Mobile holes (h⁺) in Zn<sub>2</sub>PdO<sub>4</sub> (Imma) was studied in r2SCAN with spin–orbit coupling (remark: The undoped crystal's own electrons and holes change the coefficient by 10 μV/K or more up to 10¹⁸ per cm³ at 300 K, up to 10²⁰ at 600 K and up to 10²⁰ at 900 K, and the second set's often at heavier doping and lower temperature too. Those values, of which some even have their sign reversed, hang on the gap, and on giving electrons and holes the same relaxation time. r2SCAN usually makes a gap too narrow. HSE06 gives these bands a gap of 1.53 eV), where its 900 K Seebeck coefficient when doped to 1e+18 carriers per cubic centimeter equals -128 μV K⁻¹, its 900 K Seebeck coefficient when doped to 1e+19 carriers per cubic centimeter equals -104 μV K⁻¹, its 900 K Seebeck coefficient when doped to 1e+20 carriers per cubic centimeter equals 115 μV K⁻¹ and its 900 K Seebeck coefficient when doped to 1e+21 carriers per cubic centimeter equals 155 μV K⁻¹.